Simulation summary

According to HSE06, CaGeO3 (space group C2/c) has a magnetic moment of 0.0 μB/atom.
At the r2SCAN+rVV10 level, I41md TaAs(101) on P63/mmc Nb2GaC(10-10) shows a work of separation of 2.13 J/m², a shortest distance across of 2.36 Å and a contact potential of 0.55 eV.
At the r2SCAN level, Rb2YMg3F12 (space group R-3m) shows a magnetic moment of 0.1 μB/atom.
According to LDA, B20 cobalt monosilicide (space group P2_13) has a shear modulus of 133 GPa and a Young's modulus of 341 GPa.
According to r2SCAN, PaSc2Fe (space group Cmcm) has a formation energy of 0.0 eV/atom.
According to HSE06, a pair made of a Ti-for-Hf substitution and a Si-site vacancy in hafnon (hafnium silicate) (remark: Ti_Hf–v_Si(-4) may not be converged; Ti_Hf–v_Si can rearrange into a lower defect) has a net spin moment (charge -4) of 0 μB.
At the r2SCAN level, Ho3Ni6Ga2 (space group Im-3m) shows a mean Bader basin volume (Ho) of 17.6 Å³, a mean Bader basin volume (Ni) of 13.9 Å³ and a mean Bader basin volume (Ga) of 16.7 Å³.
At the r2SCAN + spin-orbit coupling level, Ni12ZnGa3 (space group P4/mmm) shows a spin magnetisation of 0.29 T.
At the r2SCAN+D3(BJ) level, LiO2Cl (space group Cmcm) shows a lowest optical phonon at the zone centre (negative if imaginary) of 50.66 cm⁻¹.
According to r2SCAN+U, ThPu2O6 (space group P-3m1) has an energy above hull of 10 meV/atom and a density of 11 g/cm³.
According to PBEsol, InAl4N5 (space group R3m) has an elastic constant C13 of 85.92 GPa, an elastic constant C33 of 405.0 GPa, an elastic constant C44 of 77.91 GPa, a Poisson's ratio (Hill average) of 0.277, a Vickers hardness (empirical estimate) of 14.47 GPa and a longitudinal speed of sound in a polycrystal of 8.540 km/s.
At the r2SCAN level, SrLaSn2 (space group Pmc2_1) shows a site moments (Sr) of 0.04 μB and a site moments (La) of 0.12 μB.
According to r2SCAN+U, Ca2YMn3O9 (space group Pnma) has a computed band gap of 0.0 eV.
According to r2SCAN + spin-orbit coupling, Rb2SnSe2S (space group P-1) has a r2SCAN gap with the coupling of 2.34 eV.
According to r2SCAN, CuIrAsO6 (space group P-31c) has a volume of 10 Å³/atom.
At the r2SCAN level, BaPd8As4 (space group I4/m) shows a field gradient Vzz (Ba) of 8.11 ×10²¹ V/m², a field gradient's asymmetry (Ba) of 0.00, a quadrupole coupling size (Ba) of 46.3 MHz, a highest NQR line (Ba) of 23.1 MHz, a field gradient Vzz (As) of -5.85 ×10²¹ V/m² and a field gradient's asymmetry (As) of 0.54.